According to r2SCAN, trigonal YGaTeO6 in P-31c, #163 (at a temperature of 600 K) has an upper cut-off frequency enclosing 50% of the integrated spectral thermal conductivity κ(ω) for 100 nm grains of 87 cm-1 and an upper cut-off frequency enclosing 90% of the integrated spectral thermal conductivity κ(ω) for 100 nm grains of 232 cm-1.